Calculated properties

1. Mg₃Hg₂Te₅ (R3m, No. 160), at 1 GPa: r2SCAN meta-GGA lowest optical-branch frequency at the BZ center (negative for an imaginary mode) 15.98 cm⁻¹
2. MgSc₂SnN₄ (I-42m, No. 121): r2SCAN meta-GGA lowest optical-branch frequency at the BZ center (negative for an imaginary mode) 193.3 cm⁻¹, relative permittivity εr (electronic contribution, averaged over directions) 5.675, zero-frequency electronic refractive index (directional average) 2.382, signed birefringence (nε − nω) 0.015
3. rhombohedral sulphur (R-3, No. 148), at 1 GPa: SevenNet-l3i5+D3(BJ) (machine-learned potential) (remark: doubtful: it relaxed to a cell whose proportions differ from the given one's by over 8%) lowest optical-branch frequency at the BZ center (negative for an imaginary mode) 66.49 cm⁻¹
4. Ti₂NiAl₂ (R3m, No. 160): SevenNet-0 (machine-learned potential) lowest optical-branch frequency at the BZ center (negative for an imaginary mode) 52.15 cm⁻¹
5. ZrSiC2 (P3m1): DFT (PBEsol) lowest optical-branch frequency at the BZ center (negative for an imaginary mode) 165.6 cm⁻¹
6. AsN2F5 (Immm): rVV10 lowest optical-branch frequency at the BZ center (negative for an imaginary mode) -129.2 cm⁻¹
7. Ag4S3O3 (P1), -2% biaxial strain in the (100) plane: DFT (PBEsol) lowest optical-branch frequency at the BZ center (negative for an imaginary mode) 74.88 cm⁻¹
8. ZrMn₂O₆ (P-31m, No. 162): r2SCAN meta-GGA (remark: not the ground state) lowest optical-branch frequency at the BZ center (negative for an imaginary mode) 197.6 cm⁻¹
9. BaSn2F6 (Immm): PET-MAD-S 1.6 (machine-learned potential) lowest optical-branch frequency at the BZ center (negative for an imaginary mode) -96.53 cm⁻¹
10. PdNiGe (P4/nmm, No. 129): DFT (PBEsol) lowest optical-branch frequency at the BZ center (negative for an imaginary mode) 100.5 cm⁻¹
11. TaW2MoAs4 (Pmm2): DFT (PBEsol) lowest optical-branch frequency at the BZ center (negative for an imaginary mode) 74.06 cm⁻¹, total EPC strength λ 0.322, electron MFP at room temperature 6.241 nm
12. Si₃Sn (C2/m, No. 12): HSE06 hybrid DFT lowest optical-branch frequency at the BZ center (negative for an imaginary mode) 59.15 cm⁻¹
13. B₃N₂P (I-4m2, No. 119), uniaxial [100] strain of +3%: GFN1-xTB (tight binding) lowest optical-branch frequency at the BZ center (negative for an imaginary mode) 326.5 cm⁻¹
14. TiMnRhGe (F-43m, No. 216), -1.6% equibiaxial strain in (001): HSE06 hybrid DFT lowest optical-branch frequency at the BZ center (negative for an imaginary mode) 224.3 cm⁻¹
15. Lu₂BiSbO₆ (R3, No. 146), +1% equibiaxial strain in (0001): DFT (PBEsol) lowest optical-branch frequency at the BZ center (negative for an imaginary mode) 64.48 cm⁻¹, relative permittivity εr (electronic contribution, averaged over directions) 4.942, zero-frequency electronic refractive index (directional average) 2.223, signed birefringence (nε − nω) -0.059
16. wurtzite-derived Mg₂PN₃: r2SCAN meta-GGA lowest optical-branch frequency at the BZ center (negative for an imaginary mode) 244.1 cm⁻¹, lattice thermal conductivity at room temperature, averaged over x, y and z 27.60 W/mK, mean κ_lat of the monoisotopic crystal at room temperature 28.31 W/mK
17. Fr₂WOCl₅ (I4mm, No. 107), +3% biaxial strain in (001), no Poisson relaxation: r2SCAN meta-GGA lowest optical-branch frequency at the BZ center (negative for an imaginary mode) 19.35 cm⁻¹
18. HfPdAgAl (F-43m), at 5 GPa: GAM lowest optical-branch frequency at the BZ center (negative for an imaginary mode) 130.3 cm⁻¹
19. SrAlB₂O₆ (R-3, No. 148), at the lattice parameters of SrInB₂O₆: r2SCAN meta-GGA lowest optical-branch frequency at the BZ center (negative for an imaginary mode) -34.77 cm⁻¹
20. TiMoGeC₃ (P3m1, No. 156), at the lattice parameters of TiMoSiC₃: DFT (PBEsol) lowest optical-branch frequency at the BZ center (negative for an imaginary mode) 58.34 cm⁻¹
21. Au3SbSe4 (P-43m): PET-MAD-S 1.6 (machine-learned potential) lowest optical-branch frequency at the BZ center (negative for an imaginary mode) -53.15 cm⁻¹
22. Sr₂ZnCuAs₂ (P-6m2, No. 187): DFT (PBEsol) lowest optical-branch frequency at the BZ center (negative for an imaginary mode) -35.66 cm⁻¹
23. RhPt₅ (C2/m, No. 12), uniaxial [100] strain of +3.6%: DFT (PBEsol) lowest optical-branch frequency at the BZ center (negative for an imaginary mode) 82.40 cm⁻¹
24. InGa₃PSb₂As (Pmm2, No. 25): DFT-LDA lowest optical-branch frequency at the BZ center (negative for an imaginary mode) 52.46 cm⁻¹
25. Ga₂Al₄N₃As₃ (Pmm2, No. 25): HSE06 hybrid DFT lowest optical-branch frequency at the BZ center (negative for an imaginary mode) 62.61 cm⁻¹
26. VMo3N4 (P-6m2): PET-OMat-S (machine-learned potential) lowest optical-branch frequency at the BZ center (negative for an imaginary mode) 116.7 cm⁻¹
27. CsTlIn₂Br₄ (P2/m, No. 10): r2SCAN meta-GGA lowest optical-branch frequency at the BZ center (negative for an imaginary mode) -41.04 cm⁻¹, relative permittivity εr (electronic contribution, averaged over directions) 4.134, zero-frequency electronic refractive index (directional average) 2.033
28. SbAt3 (R-3): r²SCAN+D3(BJ) lowest optical-branch frequency at the BZ center (negative for an imaginary mode) 28.15 cm⁻¹
29. Zr2Al (I4/mcm), +4.5% uniaxial strain along [100], other dimensions held: EAM (force field) lowest optical-branch frequency at the BZ center (negative for an imaginary mode) 53.72 cm⁻¹
30. CaIn₃ (Pm-3m, No. 221): DFT-LDA lowest optical-branch frequency at the BZ center (negative for an imaginary mode) 78.01 cm⁻¹
31. NbPd2 (I4/mmm): DFT (PBEsol) lowest optical-branch frequency at the BZ center (negative for an imaginary mode) 145.6 cm⁻¹
32. Nb₅In (P4/mmm, No. 123), +3.6% biaxial strain in (001), no Poisson relaxation: PET-OMat-S (machine-learned potential) lowest optical-branch frequency at the BZ center (negative for an imaginary mode) 64.15 cm⁻¹